Simulation summary

At the r2SCAN+U level, triclinic SrCeEuNbO₆ (space group P-1, #2) shows an electrons per atom (filled shells, Eu 4f) of 6.8, a band centre from the valence band top (filled shells, Eu 4f) of -0.13 eV, an electrons per atom (filled shells, Nb 4d) of 2.5, a band centre from the valence band top (filled shells, Nb 4d) of -6.56 eV, an electrons per atom (filled shells, O 2p) of 4.9 and a band centre from the valence band top (filled shells, O 2p) of -5.05 eV.
At the r2SCAN+U level, monoclinic SrLa₂Co₃O₉ (space group C2/c, #15) shows an electrons per atom (filled shells, O 2p) of 5.0 and a band centre from the Fermi level (filled shells, O 2p) of -3.07 eV.
At the r²SCAN level, Pt8In2P (space group P4/mmm) shows an electrons per atom (filled shells, Pt 5d) of 9.0, a band centre from the Fermi level (filled shells, Pt 5d) of -3.27 eV, an electrons per atom (filled shells, In 5s) of 1.1, a band centre from the Fermi level (filled shells, In 5s) of -6.60 eV, an electrons per atom (filled shells, In 5p) of 2.1 and a band centre from the Fermi level (filled shells, In 5p) of -4.68 eV.
According to r²SCAN, orthorhombic SmPtGe (space group Pnma, #62) has an electrons per atom (filled shells, Sm 5d) of 2.1, a band centre from the Fermi level (filled shells, Sm 5d) of -2.77 eV, an electrons per atom (filled shells, Pt 5d) of 8.9, a band centre from the Fermi level (filled shells, Pt 5d) of -3.57 eV, an electrons per atom (filled shells, Ge 4s) of 1.4 and a band centre from the Fermi level (filled shells, Ge 4s) of -8.93 eV.
According to r2SCAN+U+rVV10, KLiFe2Br8 (space group P-3) has an electrons per atom (filled shells, K 3p) of 6.0, a band centre from the valence band top (filled shells, K 3p) of -12.40 eV, an electrons per atom (filled shells, Fe 3d) of 5.9, a band centre from the valence band top (filled shells, Fe 3d) of -5.37 eV, an electrons per atom (filled shells, Br 4p) of 5.5 and a band centre from the valence band top (filled shells, Br 4p) of -1.40 eV.
According to r²SCAN, tetragonal Sc₅Co₂In₂Ga (space group P4/mbm, #127) has an electrons per atom (filled shells, In 5p) of 2.5, a band centre from the Fermi level (filled shells, In 5p) of -2.44 eV, an electrons per atom (filled shells, Ga 4s) of 1.3, a band centre from the Fermi level (filled shells, Ga 4s) of -6.34 eV, an electrons per atom (filled shells, Ga 4p) of 2.7 and a band centre from the Fermi level (filled shells, Ga 4p) of -1.86 eV.
According to r2SCAN+rVV10, monoclinic CsAlP₂Se₇ (space group C2, #5) has an electrons per atom (filled shells, Cs 5p) of 6.0, a band centre from the valence band top (filled shells, Cs 5p) of -7.71 eV, an electrons per atom (filled shells, Al 3p) of 1.8, an electrons per atom (filled shells, P 3p) of 3.0, an electrons per atom (filled shells, Se 4p) of 4.4 and a band centre from the valence band top (filled shells, Se 4p) of -2.18 eV.
According to r2SCAN+rVV10, tetragonal C₂₀H₂₀AgF₆N₄Sb (space group I-4, #82) has an electrons per atom (filled shells, C 2p) of 2.9, a band centre from the valence band top (filled shells, C 2p) of -5.37 eV, an electrons per atom (filled shells, N 2p) of 3.6, a band centre from the valence band top (filled shells, N 2p) of -4.72 eV, an electrons per atom (filled shells, H 1s) of 0.7 and a band centre from the valence band top (filled shells, H 1s) of -6.42 eV.
At the r2SCAN+rVV10 level, tetragonal YBiO₂Br₂ (space group P4mm, #99) shows an electrons per atom (filled shells, Y 4d) of 1.2, a band centre from the valence band top (filled shells, Y 4d) of -2.83 eV, an electrons per atom (filled shells, Bi 6s) of 1.8, a band centre from the valence band top (filled shells, Bi 6s) of -8.16 eV, an electrons per atom (filled shells, Bi 6p) of 1.4 and a band centre from the valence band top (filled shells, Bi 6p) of -3.48 eV.
According to r2SCAN+U, monoclinic Ra₂NpO₂(PO₄)₂ (space group C2/m, #12) has an electrons per atom (filled shells, O 2p) of 4.9 and a band centre from the valence band top (filled shells, O 2p) of -2.39 eV.
At the r²SCAN level, orthorhombic Mg₆PtAg₅ (space group Cmmm, #65) shows an electrons per atom (filled shells, Pt 5d) of 9.5, a band centre from the Fermi level (filled shells, Pt 5d) of -3.16 eV, an electrons per atom (filled shells, Ag 4d) of 9.9 and a band centre from the Fermi level (filled shells, Ag 4d) of -5.40 eV.
According to r²SCAN, cubic Fr₂RbLuF₆ (space group Fm-3m, #225) has an electrons per atom (filled shells, Rb 4p) of 6.0, a band centre from the valence band top (filled shells, Rb 4p) of -7.60 eV, an electrons per atom (filled shells, Lu 5d) of 1.1, a band centre from the valence band top (filled shells, Lu 5d) of -2.51 eV, an electrons per atom (filled shells, Lu 4f) of 14 and a band centre from the valence band top (filled shells, Lu 4f) of -0.26 eV.
At the r²SCAN level, rhombohedral ordered Y₂AgIn₀.₅Al₀.₅ (space group R-3m, #166) shows an electrons per atom (filled shells, In 5p) of 2.8, a band centre from the Fermi level (filled shells, In 5p) of -1.79 eV, an electrons per atom (filled shells, Al 3p) of 2.7 and a band centre from the Fermi level (filled shells, Al 3p) of -1.73 eV.
According to r²SCAN, monoclinic RbHB₂P₂O₉ (space group P2₁/c, #14) has an electrons per atom (filled shells, P 3p) of 1.1, a band centre from the valence band top (filled shells, P 3p) of -5.80 eV, an electrons per atom (filled shells, O 2p) of 5.0 and a band centre from the valence band top (filled shells, O 2p) of -3.21 eV.
According to r²SCAN, orthorhombic Ba₂RhPtIn₆ (space group Immm, #71) has an electrons per atom (filled shells, Ba 5p) of 5.9, a band centre from the Fermi level (filled shells, Ba 5p) of -14.49 eV, an electrons per atom (filled shells, Rh 4d) of 8.5, a band centre from the Fermi level (filled shells, Rh 4d) of -3.00 eV, an electrons per atom (filled shells, Pt 5d) of 9.0 and a band centre from the Fermi level (filled shells, Pt 5d) of -4.18 eV.
At the r2SCAN+U level, monoclinic Sr₂UPuO₆ (space group P2₁/c, #14) shows an electrons per atom (filled shells, Pu 5f) of 5.3, a band centre from the valence band top (filled shells, Pu 5f) of -0.60 eV, an electrons per atom (filled shells, O 2p) of 4.9 and a band centre from the valence band top (filled shells, O 2p) of -4.03 eV.
At the r2SCAN+rVV10 level, monoclinic zinc triflimide (space group P2₁/c, #14) shows an electrons per atom (filled shells, S 3p) of 1.7, a band centre from the valence band top (filled shells, S 3p) of -6.64 eV, an electrons per atom (filled shells, O 2p) of 4.8, a band centre from the valence band top (filled shells, O 2p) of -2.93 eV, an electrons per atom (filled shells, F 2p) of 5.3 and a band centre from the valence band top (filled shells, F 2p) of -5.03 eV.
According to r²SCAN, YIrH6 (space group R-3m) has an electrons per atom (filled shells, Y 4d) of 1.7, a band centre from the valence band top (filled shells, Y 4d) of -3.38 eV, an electrons per atom (filled shells, Ir 5d) of 8.0, a band centre from the valence band top (filled shells, Ir 5d) of -2.69 eV, an electrons per atom (filled shells, H 1s) of 1.2 and a band centre from the valence band top (filled shells, H 1s) of -4.09 eV.
At the r2SCAN+rVV10 level, triclinic C₁₆H₁₈N₂O (space group P-1, #2) shows an electrons per atom (filled shells, C 2p) of 2.8, a band centre from the valence band top (filled shells, C 2p) of -4.92 eV, an electrons per atom (filled shells, H 1s) of 0.7, a band centre from the valence band top (filled shells, H 1s) of -5.61 eV, an electrons per atom (filled shells, O 2p) of 4.4 and a band centre from the valence band top (filled shells, O 2p) of -4.98 eV.
According to r²SCAN, rhombohedral Mg₃HfFe₈ (space group R3m, #160) has an electrons per atom (filled shells, Hf 5d) of 3.4, a band centre from the Fermi level (filled shells, Hf 5d) of -2.19 eV, an electrons per atom (filled shells, Fe 3d) of 6.8 and a band centre from the Fermi level (filled shells, Fe 3d) of -2.36 eV.
At the r²SCAN level, monoclinic Sc₃Ag₄Ga₂ (space group C2/m, #12) shows an electrons per atom (filled shells, Ga 4p) of 2.9 and a band centre from the Fermi level (filled shells, Ga 4p) of -2.53 eV.
At the r2SCAN+rVV10 level, monoclinic palladium diacetate (space group P2₁/m, #11) shows an electrons per atom (filled shells, O 2p) of 4.6 and a band centre from the valence band top (filled shells, O 2p) of -5.76 eV.
At the r²SCAN level, tetragonal Pt₂NiIn (space group P4/mmm, #123) shows an electrons per atom (filled shells, In 5p) of 2.2 and a band centre from the Fermi level (filled shells, In 5p) of -4.56 eV.
At the r²SCAN level, orthorhombic SrAg₂AlS₄ (space group I222, #23) shows an electrons per atom (filled shells, Ag 4d) of 9.7, a band centre from the Fermi level (filled shells, Ag 4d) of -3.89 eV, an electrons per atom (filled shells, Al 3p) of 1.7, an electrons per atom (filled shells, S 3p) of 4.9 and a band centre from the Fermi level (filled shells, S 3p) of -2.77 eV.
At the r2SCAN+rVV10 level, orthorhombic CsBi₂Cl₇ (space group Cmmm, #65) shows an electrons per atom (filled shells, Cs 5p) of 6.0, a band centre from the valence band top (filled shells, Cs 5p) of -6.61 eV, an electrons per atom (filled shells, Bi 6s) of 2.0, a band centre from the valence band top (filled shells, Bi 6s) of -9.26 eV, an electrons per atom (filled shells, Bi 6p) of 1.8 and an electrons per atom (filled shells, Cl 3p) of 5.5.
According to r²SCAN, tetragonal zinc monoxide (space group I4/m, #87) has an electrons per atom (filled shells, Zn 3d) of 9.9, a band centre from the valence band top (filled shells, Zn 3d) of -4.57 eV, an electrons per atom (filled shells, O 2p) of 5.4 and a band centre from the valence band top (filled shells, O 2p) of -2.86 eV.
At the r²SCAN level, Sr2Sb2O7 (space group Imma) shows an electrons per atom (filled shells, Sb 5s) of 0.7, a band centre from the valence band top (filled shells, Sb 5s) of -8.03 eV, an electrons per atom (filled shells, Sb 5p) of 1.1, a band centre from the valence band top (filled shells, Sb 5p) of -4.60 eV, an electrons per atom (filled shells, O 2p) of 5.1 and a band centre from the valence band top (filled shells, O 2p) of -2.13 eV.
At the r2SCAN+U level, rhombohedral CsNpBr₆ (space group R-3m, #166) shows an electrons per atom (filled shells, Cs 5p) of 6.0, a band centre from the valence band top (filled shells, Cs 5p) of -6.90 eV, an electrons per atom (filled shells, Np 6d) of 2.4, an electrons per atom (filled shells, Np 5f) of 3.8, a band centre from the valence band top (filled shells, Np 5f) of -1.40 eV and an electrons per atom (filled shells, Br 4p) of 5.2.
According to r2SCAN+rVV10, Na2C6O4Br2·4H2O (space group P-1) has an electrons per atom (filled shells, H 1s) of 0.4, a band centre from the valence band top (filled shells, H 1s) of -7.91 eV, an electrons per atom (filled shells, C 2p) of 2.2, a band centre from the valence band top (filled shells, C 2p) of -5.71 eV, an electrons per atom (filled shells, O 2p) of 4.8 and a band centre from the valence band top (filled shells, O 2p) of -4.43 eV.
According to r2SCAN+rVV10, tetragonal LaYAs (space group I4/mmm, #139) has an electrons per atom (filled shells, La 5d) of 2.5, a band centre from the Fermi level (filled shells, La 5d) of -1.85 eV, an electrons per atom (filled shells, La 4f) of 0.2, a band centre from the Fermi level (filled shells, La 4f) of -1.25 eV, an electrons per atom (filled shells, Y 4d) of 2.0 and an electrons per atom (filled shells, As 4s) of 1.5.
According to r²SCAN, tetragonal La₈RhIr₅ (space group I-4, #82) has an electrons per atom (filled shells, La 5d) of 2.1, a band centre from the Fermi level (filled shells, La 5d) of -2.41 eV, an electrons per atom (filled shells, La 4f) of 0.2, a band centre from the Fermi level (filled shells, La 4f) of -1.98 eV, an electrons per atom (filled shells, Rh 4d) of 8.4 and a band centre from the Fermi level (filled shells, Rh 4d) of -2.10 eV.
According to r²SCAN, tetragonal MgRh₂PdC (space group P4/mmm, #123) has an electrons per atom (filled shells, Rh 4d) of 8.2, a band centre from the Fermi level (filled shells, Rh 4d) of -2.48 eV, an electrons per atom (filled shells, Pd 4d) of 9.1, a band centre from the Fermi level (filled shells, Pd 4d) of -3.38 eV, an electrons per atom (filled shells, C 2p) of 3.2 and a band centre from the Fermi level (filled shells, C 2p) of -5.75 eV.